First-principles data

Q: What does revPBE+D3 give for 2-manganese tetraphosphide (space group P-1)?
A: The cell volume V (10 atoms) is 138.4 Å³ and the volume per atom is 13.84 Å³.

Task: estimate the PET-MAD-S 1.6 (machine-learned potential) result for tetragonal Ti-Cd-Mg compound TiCdMg2 (space group P4/mmm).
Answer: conventional cell volume (4 atoms) 79.29 Å³ and volume per atom 19.82 Å³

Q: What does r²SCAN give for tetragonal Y-Ni-Ga-Al compound YNiGa2Al4 (space group P4/mmm)?
A: The unit cell volume is 137.3 Å³, the number of formula units Z is 1 and the volume per atom is 17.16 Å³.

Q: What does GGA-PBEsol give for TiRu2Ag (space group Fm-3m)?
A: The volume of the unit cell is 234.9 Å³ and the number of atoms in the cell is 16.